Calculated properties

| Formula | Space group | System | Functional | Result |
|---|---|---|---|---|
| BaTe₄Y₂ | Pnma, orthorhombic | point defect V(Y), Wyckoff site 4c, atomic coordinates 0.06, 0.25, 0.39 | HSE06 | charge-state transition level (−1/−3) referenced to the VBM 0.62 eV; charge-state transition level (−1/−3) under the CBM 0.79 eV |
| BFe₄Sc | P6/mmm, hexagonal | - | r2SCAN | G 90 GPa; Young's modulus E 228 GPa |